DFT results

Q: What does r2SCAN+SOC give for Zn2SnGeP4 [I-4]?
A: The undoped thermopower at 900 K with ∇T along a is -88 μV/K and the Seebeck coefficient along c at zero doping and T = 900 K is -18 μV/K.

Task: estimate the r²SCAN result for Zn3MgSc4 [R-3m].
Answer: DOS at the Fermi level 0.74 per eV per atom